Simulation summary

ZrAl2Si [#139] by LDA => cell volume (Z = 2) 128.6 Å³
In2BAlN4 [#82] by MACE-MPA-0 (machine-learned potential) => cell volume (Z = 2) 181.8 Å³, volume per atom 11.37 Å³
In3Ga2As5 [R3m] by PBEsol => cell volume (hexagonal axes) 779.3 Å³, number of formula units Z 3, volume per atom 25.98 Å³
SrTa2Si4O14 [Amm2] by HSEsol => cell volume (Z = 4) 1179 Å³
TaSiP [#129] by r2SCAN => cell volume (6 atoms) 90.50 Å³, volume per atom 15.08 Å³
Ca4GaSn [#123] by PBEsol => cell volume (6 atoms) 200.5 Å³
CaPdCd [#62] by r2SCAN => cell volume 267.7 Å³, number of formula units Z 4
Al2PN [P-4m2] by PBEsol => cell volume (4 atoms) 59.03 Å³
SnVO3F [#14] by r²SCAN+rVV10 => cell volume 275.5 Å³, number of atoms in the cell 24
Rb2CrU2Se6 [#12] by r²SCAN+rVV10 => cell volume 688.8 Å³, number of atoms in the cell 22, volume per atom 31.31 Å³
NaNi3O6 [#12] by r2SCAN => cell volume 229.2 Å³, number of atoms in the cell 20, volume per atom 11.46 Å³
KNa2AuO2 [#72] by r2SCAN => cell volume (Z = 4) 393.4 Å³